Simulation summary

ZnCaSi in P6_3/mmc
functional: r2SCAN
remark: metallic, and in good metals electrons carry most of the heat
electronic thermal conductivity by Wiedemann Franz at 300 K: 9.2 W/(m K)
bulk over shear modulus: 1.23
longitudinal sound speed: 5.98 km/s
transverse sound speed: 3.73 km/s
mean sound speed: 4.11 km/s
Debye temperature: 444 K
minimum lattice thermal conductivity: 0.98 W/(m K)

δ-Ni3Nb
functional: r2SCAN
remark: metallic, and in good metals electrons carry most of the heat
electronic thermal conductivity by Wiedemann Franz at 300 K: 30 W/(m K)
bulk over shear modulus: 2.75
longitudinal sound speed: 6.08 km/s
transverse sound speed: 3.01 km/s
mean sound speed: 3.38 km/s
Debye temperature: 439 K
minimum lattice thermal conductivity: 1.3 W/(m K)

WTi2Si2 in P4/mbm
functional: r2SCAN
remark: metallic, and in good metals electrons carry most of the heat
electronic thermal conductivity by Wiedemann Franz at 300 K: 23 W/(m K)
bulk over shear modulus: 1.54
longitudinal sound speed: 6.86 km/s
transverse sound speed: 4.05 km/s
mean sound speed: 4.49 km/s
Debye temperature: 546 K
minimum lattice thermal conductivity: 1.4 W/(m K)

Ta3B2 in P4/mbm
functional: r2SCAN
remark: metallic, and in good metals electrons carry most of the heat
electronic thermal conductivity by Wiedemann Franz at 300 K: 79 W/(m K)
bulk over shear modulus: 1.37
longitudinal sound speed: 6.00 km/s
transverse sound speed: 3.65 km/s
mean sound speed: 4.03 km/s
Debye temperature: 516 K
minimum lattice thermal conductivity: 1.4 W/(m K)

InSr3O in Pm-3m
functional: r2SCAN+rVV10
remark: metallic, and in good metals electrons carry most of the heat
electronic thermal conductivity by Wiedemann Franz at 300 K (r2SCAN): 11 W/(m K)
bulk over shear modulus: 1.47
longitudinal sound speed: 4.24 km/s
transverse sound speed: 2.53 km/s
mean sound speed: 2.80 km/s
Debye temperature: 275 K
minimum lattice thermal conductivity: 0.56 W/(m K)

SrMg2Si2 in I4/mmm
functional: r2SCAN
remark: metallic, and in good metals electrons carry most of the heat
electronic thermal conductivity by Wiedemann Franz at 300 K: 16 W/(m K)
bulk over shear modulus: 1.29
longitudinal sound speed: 6.34 km/s
transverse sound speed: 3.92 km/s
mean sound speed: 4.32 km/s
Debye temperature: 455 K
minimum lattice thermal conductivity: 0.99 W/(m K)

Ru3W in I4/mmm
functional: r2SCAN
remark: metallic, and in good metals electrons carry most of the heat
electronic thermal conductivity by Wiedemann Franz at 300 K: 51 W/(m K)
bulk over shear modulus: 1.82
longitudinal sound speed: 6.33 km/s
transverse sound speed: 3.56 km/s
mean sound speed: 3.96 km/s
Debye temperature: 488 K
minimum lattice thermal conductivity: 1.3 W/(m K)

SrPd2In5 in Immm
functional: r2SCAN
remark: metallic, and in good metals electrons carry most of the heat
electronic thermal conductivity by Wiedemann Franz at 300 K: 48 W/(m K)
bulk over shear modulus: 2.25
longitudinal sound speed: 3.69 km/s
transverse sound speed: 1.95 km/s
mean sound speed: 2.18 km/s
Debye temperature: 226 K
minimum lattice thermal conductivity: 0.51 W/(m K)

NiAs-type AlP in P6_3/mmc, T = 300 K
functional: r2SCAN
remark: metallic, and in good metals electrons carry most of the heat; the lattice part leaves out scattering by electrons, so may be too high
electronic thermal conductivity by Wiedemann Franz at 300 K: 21 W/(m K)
lattice thermal conductivity within one 100 nm grain (a): 5.6 W/(m K)
lattice thermal conductivity within one 100 nm grain (b): 5.6 W/(m K)
lattice thermal conductivity within one 100 nm grain (c): 7.8 W/(m K)

AgZr5 in P4/mmm
functional: r2SCAN
remark: metallic, and in good metals electrons carry most of the heat
electronic thermal conductivity by Wiedemann Franz at 300 K: 10 W/(m K)
bulk over shear modulus: 2.40
longitudinal sound speed: 4.60 km/s
transverse sound speed: 2.38 km/s
mean sound speed: 2.66 km/s
Debye temperature: 282 K
minimum lattice thermal conductivity: 0.66 W/(m K)

Cu2NbTiSi4 in P4mm
functional: r2SCAN
remark: metallic, and in good metals electrons carry most of the heat
electronic thermal conductivity by Wiedemann Franz at 300 K: 38 W/(m K)
bulk over shear modulus: 1.40
longitudinal sound speed: 7.33 km/s
transverse sound speed: 4.43 km/s
mean sound speed: 4.90 km/s
Debye temperature: 608 K
minimum lattice thermal conductivity: 1.6 W/(m K)

PtMnSb in F-43m
functional: r2SCAN
remark: metallic, and in good metals electrons carry most of the heat
electronic thermal conductivity by Wiedemann Franz at 300 K (PBEsol): 49 W/(m K)
bulk over shear modulus: 3.35
longitudinal sound speed: 4.01 km/s
transverse sound speed: 1.85 km/s
mean sound speed: 2.09 km/s
Debye temperature: 229 K
minimum lattice thermal conductivity: 0.58 W/(m K)

Nb2MoAl in P4/mmm
functional: r2SCAN
remark: metallic, and in good metals electrons carry most of the heat
electronic thermal conductivity by Wiedemann Franz at 300 K: 20 W/(m K)
bulk over shear modulus: 2.46
longitudinal sound speed: 6.07 km/s
transverse sound speed: 3.12 km/s
mean sound speed: 3.49 km/s
Debye temperature: 405 K
minimum lattice thermal conductivity: 1.0 W/(m K)

C15 NbCr2 in Fd-3m, at 300 K
functional: r2SCAN
remark: metallic, and in good metals electrons carry most of the heat; the lattice part leaves out scattering by electrons, so may be too high
electronic thermal conductivity by Wiedemann Franz at 300 K: 13 W/(m K)
lattice thermal conductivity: 41 W/(m K)
isotopically pure lattice thermal conductivity: 42 W/(m K)
lattice thermal conductivity in 100 nm grains: 23 W/(m K)
lattice thermal diffusivity: 15 mm²/s
isochoric heat capacity: 2.74 MJ/(m³ K)
heat capacity weighted anharmonic linewidth percent of frequency: 0.23

Fe5B2P in I4/mcm
functional: r2SCAN
remark: metallic, and in good metals electrons carry most of the heat
electronic thermal conductivity by Wiedemann Franz at 300 K (PBEsol): 12 W/(m K)
bulk over shear modulus: 1.66
longitudinal sound speed: 7.20 km/s
transverse sound speed: 4.16 km/s
mean sound speed: 4.62 km/s
Debye temperature: 645 K
minimum lattice thermal conductivity: 1.9 W/(m K)

Zn5Ag in P-62m
functional: r2SCAN
remark: metallic, and in good metals electrons carry most of the heat
electronic thermal conductivity by Wiedemann Franz at 300 K: 120 W/(m K)
bulk over shear modulus: 1.75
longitudinal sound speed: 4.63 km/s
transverse sound speed: 2.64 km/s
mean sound speed: 2.93 km/s
Debye temperature: 358 K
minimum lattice thermal conductivity: 0.93 W/(m K)

PtY2Te in R-3m
functional: r2SCAN+rVV10
remark: metallic, and in good metals electrons carry most of the heat
electronic thermal conductivity by Wiedemann Franz at 300 K (r2SCAN): 10 W/(m K)
bulk over shear modulus: 2.30
longitudinal sound speed: 3.86 km/s
transverse sound speed: 2.03 km/s
mean sound speed: 2.27 km/s
Debye temperature: 226 K
minimum lattice thermal conductivity: 0.49 W/(m K)

W3Ti in Fm-3m, T = 300 K
functional: r2SCAN
remark: metallic, and in good metals electrons carry most of the heat; the lattice part leaves out scattering by electrons, so may be too high
electronic thermal conductivity by Wiedemann Franz at 300 K: 97 W/(m K)
lattice thermal conductivity: 66 W/(m K)
isotopically pure lattice thermal conductivity: 69 W/(m K)
lattice thermal conductivity in 100 nm grains: 25 W/(m K)
lattice thermal diffusivity: 27 mm²/s
isochoric heat capacity: 2.45 MJ/(m³ K)
heat capacity weighted anharmonic linewidth percent of frequency: 0.16

CuPtPdHf in I-4m2
functional: r2SCAN
remark: metallic, and in good metals electrons carry most of the heat
electronic thermal conductivity by Wiedemann Franz at 300 K (PBEsol): 76 W/(m K)
bulk over shear modulus: 2.62
longitudinal sound speed: 4.51 km/s
transverse sound speed: 2.27 km/s
mean sound speed: 2.55 km/s
Debye temperature: 305 K
minimum lattice thermal conductivity: 0.82 W/(m K)

PtSc2 in Pnma
functional: r2SCAN
remark: metallic, and in good metals electrons carry most of the heat
electronic thermal conductivity by Wiedemann Franz at 300 K: 6.4 W/(m K)
bulk over shear modulus: 3.38
longitudinal sound speed: 4.18 km/s
transverse sound speed: 1.92 km/s
mean sound speed: 2.17 km/s
Debye temperature: 236 K
minimum lattice thermal conductivity: 0.60 W/(m K)

Al3Ir in P6_3/mmc, T = 300 K
functional: r2SCAN
remark: metallic, and in good metals electrons carry most of the heat; the lattice part leaves out scattering by electrons, so may be too high
electronic thermal conductivity by Wiedemann Franz at 300 K: 28 W/(m K)
lattice thermal conductivity: 5.2 W/(m K)
isotopically pure lattice thermal conductivity: 5.2 W/(m K)
lattice thermal conductivity in 100 nm grains: 4.1 W/(m K)
lattice thermal diffusivity: 2.2 mm²/s
isochoric heat capacity: 2.37 MJ/(m³ K)
heat capacity weighted anharmonic linewidth percent of frequency: 2.8

L10-ordered IrMn
functional: r2SCAN
remark: metallic, and in good metals electrons carry most of the heat
electronic thermal conductivity by Wiedemann Franz at 300 K (PBEsol): 78 W/(m K)
bulk over shear modulus: 1.50
longitudinal sound speed: 5.31 km/s
transverse sound speed: 3.15 km/s
mean sound speed: 3.49 km/s
Debye temperature: 436 K
minimum lattice thermal conductivity: 1.1 W/(m K)

Ru3Mo in P-6m2
functional: r2SCAN
remark: metallic, and in good metals electrons carry most of the heat
electronic thermal conductivity by Wiedemann Franz at 300 K: 41 W/(m K)
bulk over shear modulus: 2.09
longitudinal sound speed: 6.61 km/s
transverse sound speed: 3.58 km/s
mean sound speed: 3.99 km/s
Debye temperature: 493 K
minimum lattice thermal conductivity: 1.3 W/(m K)

AlIrRhTa in I-4m2
functional: r2SCAN
remark: metallic, and in good metals electrons carry most of the heat
electronic thermal conductivity by Wiedemann Franz at 300 K (PBEsol): 24 W/(m K)
bulk over shear modulus: 2.57
longitudinal sound speed: 5.27 km/s
transverse sound speed: 2.67 km/s
mean sound speed: 2.99 km/s
Debye temperature: 362 K
minimum lattice thermal conductivity: 0.98 W/(m K)